First-principles data

crystal, space group, case, functional, isomer shift (IS) at the Ru site relative to Ru metal [mm/s], Ru quadrupole interaction eQV_zz [mm/s], EFG V_zz (Ru) [×10²¹ V/m²], EFG asymmetry parameter η at the Ru site
cubic FeRuVZn, F4̄3m, Ru-99 Moessbauer spectrometry, r2SCAN, -0.11, -0.12, -1.57, 0.00